First-principles data

r²SCAN+rVV10 run on Ba6Bi3P (P21/c, no. 14) finished: elastic tensor component C11 = 33.9 GPa, elastic tensor component C12 = 22.7 GPa, elastic tensor component C13 = 17.5 GPa, elastic tensor component C22 = 52.1 GPa, elastic tensor component C23 = 17.4 GPa, elastic tensor component C33 = 30.6 GPa
r²SCAN run on zircon-type YAsO4 (I41/amd) finished: elastic tensor component C11 = 250 GPa, elastic tensor component C12 = 41.9 GPa, elastic tensor component C13 = 94.2 GPa, elastic tensor component C33 = 327 GPa, elastic tensor component C44 = 66.1 GPa, elastic tensor component C66 = 19.7 GPa
r²SCAN run on LiCa3Sb (Cmcm) finished: ωp,mid/ωp,max (principal values) = 0.99, α_sol (flat surface) = 51 %, visible light transmittance of a film 200 nm thick = 0.00 %, −ε′/ε″ (555 nm) = 0.22, reflectance at 555 nm = 39 %, reflectance contrast between polarisations at 555 nm = 26 points
r²SCAN run on CaLa2MgIr (P4/mmm, no. 123), iridium-193 Mössbauer spectra finished: δ(Ir) relative to metallic Ir = 3.27 mm/s